| Compound | Space group | Theory | Result |
|---|---|---|---|
| Co₄PdPt₃ | No. 139 | r2SCAN+rVV10 | conventional cell volume (16 atoms) 210.5 Å³ |
| Pb₃SnSeTe₂S | No. 5 | hybrid DFT (HSE06) | conventional cell volume (Z = 4) 1002 Å³ |
| TiAsI | No. 156 | DFT (LDA) | conventional cell volume (Z = 1) 71.16 Å³ |
| YAl(BO₃)₂ | No. 148 | DFT-PBE | conventional cell volume (hexagonal axes, Z = 3) 299.4 Å³ |
| Zr₂Ti₂Pd₃PtSi₄ | No. 42 | DFT-PBEsol | conventional cell volume (48 atoms) 836.4 Å³; volume per atom 17.43 Å³ |
| AlB₂N₃ | No. 9 | DFT (r2SCAN) | conventional cell volume (24 atoms) 214.1 Å³; volume per atom 8.922 Å³ |
| Mo₂Si | No. 129 | DFT (LDA) | conventional cell volume 87.18 Å³; number of atoms in the cell 6; volume per atom 14.53 Å³ |
| CaBe2P2 | P-3m1 | DFT-PBEsol | conventional cell volume (5 atoms) 78.03 Å³ |
| PtSi₆₄ | No. 166 | DFT (r2SCAN) | conventional cell volume (hexagonal axes, Z = 3) 3914 Å³ |
| ordered Sc₀.₅Al₀.₅N | No. 123 | DFT-PBEsol | conventional cell volume 39.79 Å³; number of atoms in the cell 4; volume per atom 9.948 Å³ |
| TiO₂ | No. 154 | SevenNet-0 (machine-learned potential) | conventional cell volume (Z = 3) 181.2 Å³ |
| NiAu₂Pb₆ | No. 189 | DFT (r2SCAN) | conventional cell volume (Z = 1) 222.5 Å³ |
| LaHCl₂ | No. 194 | r2SCAN+D3(BJ) | conventional cell volume 181.8 Å³; number of formula units Z 2 |
| VAuNi₄ | No. 216 | DFT-PBEsol | conventional cell volume 282.5 Å³; number of formula units Z 4; volume per atom 11.77 Å³ |
| Cd₇HgSeTe₇ | No. 160 | SevenNet-0 (machine-learned potential) | conventional cell volume (hexagonal axes) 1712 Å³; number of atoms in the cell 48 |
| Ba₂ZrTiO₆ | No. 225 | DFT-PBEsol | conventional cell volume 542.4 Å³; number of formula units Z 4 |